DFT results

- Ta12MoO33 (C2): r2SCAN distance to the next valence band 0.23 eV
- C10H11BrN4 (P-1): r²SCAN+rVV10 distance to the next valence band 0.20 eV
- KIn3Cr2O8(OH)6 (R-3m): r2SCAN distance to the next valence band 0.13 eV
- BaP6N12H4 (Fmm2): r2SCAN distance to the next valence band 0.04 eV
- Sr3SbBr3 (Pm-3m): r²SCAN+rVV10 distance to the next valence band 0.00 eV
- Rb3PbZn2F9 (P-3m1): r2SCAN distance to the next valence band 1.43 eV
- C3H14FInN2O6P2 (P-1): r²SCAN+rVV10 distance to the next valence band 0.00 eV
- Cs2LiBi (Cmcm): r²SCAN+rVV10 distance to the next valence band 0.00 eV
- C20H22Br2N2O2 (P-1): r²SCAN+rVV10 distance to the next valence band 0.00 eV
- C17H13ClFNO3 (P-1): r²SCAN+rVV10 distance to the next valence band 0.17 eV
- KIrZnH6 (P312): r2SCAN distance to the next valence band 0.00 eV
- KNaThBr6 (P-31c): r²SCAN+rVV10 distance to the next valence band 0.00 eV
- Ba4SeS3 (Cmmm): r²SCAN+rVV10 distance to the next valence band 0.00 eV
- Mg2OSe (Pmmn): r2SCAN distance to the next valence band 0.30 eV
- La3O3(AsO4) (C2/m): r2SCAN distance to the next valence band 0.00 eV
- K2ZnSnSe4 (I-42m): r²SCAN+rVV10 distance to the next valence band 0.00 eV
- C12H13NO3S (P2_1): r²SCAN+rVV10 distance to the next valence band 0.00 eV
- C6H22B10Ge2 (P2/c): r²SCAN+rVV10 distance to the next valence band 0.00 eV
- C12H36Br8N6O2Pd3 (P-1): r²SCAN+rVV10 distance to the next valence band 0.01 eV
- Na2TiSe3 (C2/m): r2SCAN distance to the next valence band 0.04 eV
- Sr2SnS4 (Cmmm): r²SCAN+rVV10 distance to the next valence band 0.16 eV
- MgBeSn2P4 (I-4): r2SCAN distance to the next valence band 0.00 eV
- Na2HAt (P4/nmm): r2SCAN distance to the next valence band 0.01 eV
- Sr2BiSbO6 (C2/m): r2SCAN distance to the next valence band 1.28 eV